Simulation summary

With r2SCAN, we obtain for Pd12AuIn3 (P4/mmm, no. 123) a worst-axis resistivity scaling figure of merit ρ0 × λ of 17.8 ×10⁻¹⁶ Ω m².
With r2SCAN, we obtain for La3Cu3Au (Imm2) a worst-axis resistivity scaling figure of merit ρ0 × λ of 23.1 ×10⁻¹⁶ Ω m² and a charge-current spin polarization Pj of -21 %.
Calculations on Ba2Pd6SbAs (R-3m, no. 166) with r2SCAN yield a worst-axis resistivity scaling figure of merit ρ0 × λ of 36.2 ×10⁻¹⁶ Ω m².
Calculations on Sc3PdGa5 (P-62m, no. 189) with r2SCAN yield a worst-axis resistivity scaling figure of merit ρ0 × λ of 41.3 ×10⁻¹⁶ Ω m².
With r2SCAN, we obtain for NiIrSn2 (Pmma, no. 51) a worst-axis resistivity scaling figure of merit ρ0 × λ of 13.1 ×10⁻¹⁶ Ω m².
With r2SCAN, we obtain for CoRh4Al5 (P4/mmm, no. 123) a worst-axis resistivity scaling figure of merit ρ0 × λ of 28.9 ×10⁻¹⁶ Ω m² and a charge-current spin polarization Pj of 10 %.
With r2SCAN, we obtain for Y2ScRh3 (P4/mmm, no. 123) a worst-axis resistivity scaling figure of merit ρ0 × λ of 16.6 ×10⁻¹⁶ Ω m².
Calculations on Ta2Ir3B5 (Imm2, no. 44) with r2SCAN yield a worst-axis resistivity scaling figure of merit ρ0 × λ of 41.9 ×10⁻¹⁶ Ω m².
With r2SCAN, we obtain for Y3TaRu4 (P4/mmm, no. 123) a worst-axis resistivity scaling figure of merit ρ0 × λ of 20.5 ×10⁻¹⁶ Ω m².
With r2SCAN, we obtain for Ti3NbC (C2/m, no. 12) a worst-axis resistivity scaling figure of merit ρ0 × λ of 19.4 ×10⁻¹⁶ Ω m².
With r2SCAN, we obtain for Mg4Ag (I4/m, no. 87) a worst-axis resistivity scaling figure of merit ρ0 × λ of 15.2 ×10⁻¹⁶ Ω m².
With r²SCAN+rVV10, we obtain for La6AsTe5 (C2/m, no. 12) a worst-axis resistivity scaling figure of merit ρ0 × λ of 25.5 ×10⁻¹⁶ Ω m².
With r2SCAN, we obtain for Y3Mg3RhCuAl (P-6, no. 174) a worst-axis resistivity scaling figure of merit ρ0 × λ of 27.1 ×10⁻¹⁶ Ω m².
Calculations on Fe7Ir (P4/mmm, no. 123) with r2SCAN yield a worst-axis resistivity scaling figure of merit ρ0 × λ of 10.6 ×10⁻¹⁶ Ω m² and a charge-current spin polarization Pj of 34 %.
Calculations on AgGa (R-3m, no. 166) with r2SCAN yield a worst-axis resistivity scaling figure of merit ρ0 × λ of 10.6 ×10⁻¹⁶ Ω m².
With r2SCAN, we obtain for SrCa19 (P4/mmm, no. 123) a worst-axis resistivity scaling figure of merit ρ0 × λ of 17.0 ×10⁻¹⁶ Ω m².
With r2SCAN, we obtain for Th2Co2Au (Cmmm) a worst-axis resistivity scaling figure of merit ρ0 × λ of 19.0 ×10⁻¹⁶ Ω m².
Calculations on Mg8Ru (I4/mmm, no. 139) with r2SCAN yield a worst-axis resistivity scaling figure of merit ρ0 × λ of 22.9 ×10⁻¹⁶ Ω m².
With r2SCAN, we obtain for Ca2Pt4AuSi3 (P-4m2, no. 115) a worst-axis resistivity scaling figure of merit ρ0 × λ of 21.9 ×10⁻¹⁶ Ω m².
Calculations on Nb3V8Au (P3m1, no. 156) with r2SCAN yield a worst-axis resistivity scaling figure of merit ρ0 × λ of 31.0 ×10⁻¹⁶ Ω m² and a charge-current spin polarization Pj of 1 %.
With r²SCAN+rVV10, we obtain for Ba2Pt3AgSb4 (P-4m2) a worst-axis resistivity scaling figure of merit ρ0 × λ of 41.4 ×10⁻¹⁶ Ω m².
Calculations on PdPtBi4 (P4/mmm, no. 123) with r²SCAN+rVV10 yield a worst-axis resistivity scaling figure of merit ρ0 × λ of 15.8 ×10⁻¹⁶ Ω m².
Calculations on SrCu2 (I41/amd) with r2SCAN yield a worst-axis resistivity scaling figure of merit ρ0 × λ of 23.7 ×10⁻¹⁶ Ω m².
Calculations on Sc6Pt5Al (P2/m, no. 10) with r2SCAN yield a worst-axis resistivity scaling figure of merit ρ0 × λ of 14.2 ×10⁻¹⁶ Ω m².
Calculations on SrCuVTe3 (P21/m, no. 11) with r²SCAN+rVV10 yield a worst-axis resistivity scaling figure of merit ρ0 × λ of 153 ×10⁻¹⁶ Ω m² and a charge-current spin polarization Pj of 37 %.
Calculations on YNb2Ir2 (I4/mmm, no. 139) with r2SCAN yield a worst-axis resistivity scaling figure of merit ρ0 × λ of 16.0 ×10⁻¹⁶ Ω m².
With r2SCAN, we obtain for Ta2Ru5CuB2 (P4/mbm, no. 127) a worst-axis resistivity scaling figure of merit ρ0 × λ of 23.6 ×10⁻¹⁶ Ω m².
Calculations on ZrVPt6 (P4/mmm, no. 123) with r2SCAN yield a worst-axis resistivity scaling figure of merit ρ0 × λ of 19.8 ×10⁻¹⁶ Ω m² and a charge-current spin polarization Pj of 10 %.
Calculations on SrPd2Bi (Pna21, no. 33) with r2SCAN yield a worst-axis resistivity scaling figure of merit ρ0 × λ of 79.4 ×10⁻¹⁶ Ω m².
With r2SCAN, we obtain for TaFeRuIr (Pmmm, no. 47) a worst-axis resistivity scaling figure of merit ρ0 × λ of 13.9 ×10⁻¹⁶ Ω m².
With r2SCAN, we obtain for NiAs-type CoS a worst-axis resistivity scaling figure of merit ρ0 × λ of 28.0 ×10⁻¹⁶ Ω m².
With r2SCAN, we obtain for Nb6Mo5Al (Immm) a worst-axis resistivity scaling figure of merit ρ0 × λ of 14.2 ×10⁻¹⁶ Ω m².